formula	space group	system	functional	remark	result	expt.
CaPt2SnSb	P21/m	-	r²SCAN	-	ρλ along the worst axis 23.7 ×10⁻¹⁶ Ω m²	-
Y8Ru2CoNi	P422	-	MACE-MPA-0 (machine-learned potential)	-	average volume per atom 24.0 Å³ per atom	-
CaLaFeVO$_{6}$	Pc	-	r2SCAN+U	-	electric field gradient V$_{zz}$ at Ca -1.78 ×10²¹ V/m²; quadrupole asymmetry parameter for calcium 0.81; Ca NQCC (absolute value) 1.76 MHz; highest NQR transition frequency for Ca 0.350 MHz; electric field gradient V$_{zz}$ at La 9.40 ×10²¹ V/m²; quadrupole asymmetry parameter for lanthanum 0.90	-
Cs$_{4}$Au$_{2}$HI	Cmcm	-	r2SCAN+rVV10	-	I NQCC (absolute value) 46.1 MHz; highest NQR transition frequency for I 12.6 MHz	-
Cu$_{3}$Cr$_{4}$Se$_{8}$	Imm2	-	r²SCAN	-	largest local moment 2.92 μ_B; μ_0M_s 0.44 T; magnitude of the spin polarisation P at the Fermi energy 63 %; energy advantage of parallel spin alignment over the best alternative arrangement 23 meV per magnetic atom	-
ordered CdSe$_{0.25}$S$_{0.75}$	Pmn2$_{1}$	T = 300 K	r2SCAN+rVV10	-	100 × F$_{cubic}$/F$_{harmonic}$ at classical thermal displacements 23; percentage contribution of four-phonon processes to the scattering of heat-carrying phonons 35; coherences' conductivity κ$_{C}$ as a percentage of total lattice thermal conductivity 2	-
ThSeF$_{2}$	Pmmn	-	SevenNet-0+D3(BJ) (machine-learned potential)	-	wavenumber of the lowest-lying optical phonon at the Brillouin zone centre (negative if imaginary) 61.29 cm-1	-
MgPd$_{14}$Bi	P4/mmm	-	r²SCAN	-	mean ε2 over 800–2500 nm (interband only, no Drude term) 56	-
Sr3Rh2Zn4	C2/m	-	r²SCAN	-	density of states at the Fermi level 0.46 per eV per atom	-
BaLaSn$_{2}$N$_{3}$	Cmcm	-	r²SCAN	-	net magnetization 0.00 μB per atom	-
(0 0 1) MnCo$_{2}$ surface	Cmcm	MnCo$_{2}$ termination above MnCo$_{2}$	r²SCAN	-	work function 4.49 eV	-
La5AlS4	I4/m	-	PBEsol	-	average volume per atom 25.8 Å³ per atom	-
Bi9AlCa11	Iba2	-	r2SCAN+rVV10	-	energy above the convex hull 0.0 meV per atom; cohesive energy 3.44 eV per atom; D$_{calc}$ 6.01 g/cm^3; heat of formation with spin-orbit effects included -0.980 eV per atom	-
CsCeTiS$_{4}$	P2$_{1}$/m	-	r2SCAN+rVV10	-	hole effective mass along b 42 m₀	-
InSn3I8	R-3m	-	r2SCAN+rVV10	-	Fermi-level DOS including spin-orbit effects 0.12 per eV per atom	-
Rh$_{3}$IrPt$_{4}$	C2/m	-	r²SCAN	-	occupation n_4d per Rh atom 8.2; centre of gravity of the occupied Rh 4d states with respect to the Fermi energy -2.84 eV; occupation n_5d per Ir atom 7.8; centre of gravity of the occupied Ir 5d states with respect to the Fermi energy -3.42 eV; occupation n_5d per Pt atom 8.9; centre of gravity of the occupied Pt 5d states with respect to the Fermi energy -3.90 eV	-
C$_{3}$H$_{7}$NO$_{2}$S	P2$_{1}$2$_{1}$2$_{1}$	-	r2SCAN+rVV10	-	energy above the convex hull 119 meV per atom; cohesive energy 4.25 eV per atom; D$_{calc}$ 1.56 g/cm^3	-
SnSb2Se5	P1	-	r²SCAN	signs depend on the cell's orientation	d$_{32}$ (SHG) -22.7 pm/V; d$_{33}$ (SHG) -20.3 pm/V; d$_{13}$ (SHG) 13.8 pm/V; d$_{11}$ (SHG) 13.7 pm/V; d$_{23}$ (SHG) -13.4 pm/V; d$_{16}$ (SHG) 10.5 pm/V	-
Cu3VTe2Se2	Cmm2	-	r²SCAN	-	maximum polar LO phonon wavenumber 342 cm-1	-
FePd$_{9}$Bi$_{2}$	P4/mmm	-	r²SCAN	-	Fermi-level DOS including spin-orbit effects 0.44 per eV per atom	-
Sr$_{2}$Mg$_{3}$ZnGe$_{4}$	P$\bar{4}$m2	-	r²SCAN	-	average Bader volume of Sr 20.5 Å³; average Bader volume of Mg 7.0 Å³; average Bader volume of Zn 19.2 Å³; average Bader volume of Ge 36.1 Å³	-
Au$_{3}$NbTe$_{4}$	P$\bar{4}$3m	I-for-Te substitution	HSE06	-	E(+/0) - E$_{VBM}$ 0.85 eV; E$_{CBM}$ - E(+/0) 0.72 eV; E(0/-) - E$_{VBM}$ 1.25 eV; E$_{CBM}$ - E(0/-) 0.33 eV	-
Hf$_{2}$Zr$_{2}$Pd	C2/m	-	r²SCAN	-	free-carrier plasma frequency 3.79 eV; root-mean-square Fermi velocity 3.63 ×10⁵ m/s; λ × ρ$_{0}$ 13.0 ×10⁻¹⁶ Ω m²; minimum unscreened plasma frequency 3.35 eV; maximum plasma energy ħω_p 4.40 eV; resistivity × MFP along the best axis 9.66 ×10⁻¹⁶ Ω m²	-
TiTeSe	P3m1	-	r2SCAN+D4	-	D$_{calc}$ 5.61 g/cm^3; energy above the convex hull of competing phases -8 meV per atom; total density of states (TDOS) at E$_{F}$ 0.33 per eV per atom	TiTeSe (CdI2 type, P-3m1): density 5.79 g/cm³ (X-ray diffraction)
Ba$_{2}$P$_{2}$S$_{6}$	P2$_{1}$/c	electrons	HSE06 + spin-orbit coupling	-	Seebeck coefficient at 900 K and a carrier concentration of 1e+18 cm⁻³ -753 μV K⁻¹; Seebeck coefficient at 900 K and a carrier concentration of 1e+19 cm⁻³ -555 μV K⁻¹; Seebeck coefficient at 900 K and a carrier concentration of 1e+20 cm⁻³ -356 μV K⁻¹; Seebeck coefficient at 900 K and a carrier concentration of 1e+21 cm⁻³ -160 μV K⁻¹	-
RuIr$_{5}$B$_{4}$	C2/m	-	r²SCAN	-	elastic tensor component C$_{44}$ 122 GPa; elastic tensor component C$_{55}$ 114 GPa; elastic tensor component C$_{66}$ 184 GPa; elastic tensor component C$_{15}$ 98.5 GPa; elastic tensor component C$_{25}$ 6.8 GPa; elastic tensor component C$_{35}$ -82.3 GPa	-
Sc$_{3}$Mg$_{2}$Pt$_{3}$	P6$_{3}$/mcm	-	r²SCAN	-	spectral width of the indefinite-permittivity range 0.00 eV; mean ε2 over 800–2500 nm (interband only, no Drude term) 45	-
V$_{2}$CrRh$_{5}$	Cm	-	r2SCAN+rVV10	doubtful	heat of formation -0.29 eV per atom	-
(1 0 2) DyCuAs$_{2}$ surface	P4/nmm	CuAs termination above Dy	r²SCAN	-	work function 3.97 eV	-
α-SnO	P4/nmm	vacant Sn site neighboring a N-for-O substitution	HSE06	-	binding energy (Fermi level at the valence band maximum, positive if bound) -0.75 eV; binding energy (Fermi level in the middle of the gap, positive if bound) -1.10 eV; binding energy (Fermi level at the conduction band minimum, positive if bound) -1.10 eV; binding energy (neutral defects, positive if bound) -0.75 eV	-
Ti$_{2}$AlN	P6$_{3}$/mmc	-	r²SCAN	-	density of states within about 0.2 eV of the Fermi energy 0.445 states/eV per atom	-
YAu3Si2	P6/mmm	-	HSE06	without LO-TO splitting	maximum zone-center phonon frequency (no LO-TO splitting) 311 cm-1	-